Computed values

Task: estimate the DFT-PBEsol result for CaCe3Se4 in Cmmm.
Answer: unit cell volume 402.1 Å³ and number of atoms in the cell 16

Task: estimate the optB88-vdW result for CoAuIn4 in P4/mmm.
Answer: unit cell volume (Z = 1) 132.7 Å³

Task: estimate the DFT-PBEsol result for PtIr3Ge2Si2 in Amm2.
Answer: unit cell volume 228.3 Å³ and number of atoms in the cell 16

Task: estimate the PET-OMat-S (machine-learned potential) result for BaZrN2 in P4/nmm.
Answer: unit cell volume (Z = 2) 148.8 Å³ and volume per atom 18.60 Å³

Task: estimate the hybrid DFT (HSE06) result for LaY3Sb2Se2 in Pm.
Answer: unit cell volume (8 atoms) 222.4 Å³

Task: estimate the DFT (r2SCAN) result for LiRa2ReO6 in Fm-3m.
Answer: unit cell volume 569.6 Å³ and number of atoms in the cell 40

Task: estimate the DFT-PBEsol result for Mo2Pt4NiSi5 in Pm.
Answer: unit cell volume 173.1 Å³, number of atoms in the cell 12 and volume per atom 14.43 Å³

Q: What does DFT-PBEsol give for PtCuBe2 in Fm-3m?
A: The unit cell volume (16 atoms) is 167.2 Å³.

Q: What does r²SCAN+rVV10 give for Lu2NiSn6 in Cmmm?
A: The unit cell volume (18 atoms) is 413.5 Å³.

Task: estimate the PET-MAD-S 1.6 (machine-learned potential) result for Ru2Pt in Immm.
Answer: unit cell volume (6 atoms) 84.26 Å³ and volume per atom 14.04 Å³

Task: estimate the DFT (r2SCAN) result for rock salt gallium telluride in Fm-3m.
Answer: unit cell volume 201.1 Å³, number of formula units Z 4 and volume per atom 25.13 Å³

Task: estimate the r²SCAN+U result for Li2NiGeO4 in Imma.
Answer: unit cell volume (32 atoms) 276.5 Å³ and volume per atom 8.640 Å³

Q: What does BEEF-vdW give for CoNi in P-6m2?
A: The unit cell volume is 22.03 Å³ and the number of formula units Z is 1.

Q: What does SevenNet-l3i5 (machine-learned potential) give for cubic rubidium hexaiodoplatinate?
A: The unit cell volume (36 atoms) is 1536 Å³ and the volume per atom is 42.67 Å³.

Q: What does PBE+D3(BJ) give for NbMoS4 in Cm?
A: The unit cell volume is 211.5 Å³ and the number of atoms in the cell is 12.

Q: What does DFT-PBE give for Tl2Te5 in I4/m?
A: The unit cell volume (Z = 2) is 528.0 Å³.

Q: What does DFT-PBEsol give for Cs2MgI4 in I4/mmm?
A: The unit cell volume (Z = 2) is 624.6 Å³.

Q: What does r²SCAN+U give for CsFeVF6 in Imma?
A: The unit cell volume (36 atoms) is 579.6 Å³ and the volume per atom is 16.10 Å³.

Q: What does DFT (LDA) give for Sb6C5Se5 in Cm?
A: The unit cell volume (32 atoms) is 671.0 Å³.

Task: estimate the SevenNet-0 (machine-learned potential) result for SrLiAgAlSe4 in C2.
Answer: unit cell volume (Z = 2) 407.8 Å³ and volume per atom 25.49 Å³

Q: What does DFT-PBEsol give for Gd3CuO6 in P-1?
A: The unit cell volume is 130.8 Å³, the number of formula units Z is 1 and the volume per atom is 13.08 Å³.

Task: estimate the DFT (r2SCAN) result for YNiBeB in Cmcm.
Answer: unit cell volume (16 atoms) 206.2 Å³ and volume per atom 12.89 Å³

Task: estimate the r²SCAN+rVV10 result for MgNi2Bi4 in Cmcm.
Answer: unit cell volume 670.3 Å³ and number of atoms in the cell 28

Task: estimate the DFT (r2SCAN) result for magnesium nickel hydride (Mg2NiH4) in P-42m.
Answer: unit cell volume 63.84 Å³ and number of formula units Z 1